AgBI4 (I-4) was studied in HSE06 hybrid DFT, where its calculated least direct gap equals 4.05 eV.